Simulation summary

Compound  Symmetry  Case  Theory  Phonon thermal conductivity in the a direction inside one 100 nm grain [W m-1 K-1]  Lattice thermal conductivity along the b axis within a single 100 nm grain [W m-1 K-1]  Lattice thermal conductivity κL of an individual 100 nm crystallite along the c axis [W m-1 K-1]
monoclinic BiRuTe  #14  at T = 300 K  r²SCAN  4.9  5.3  5.1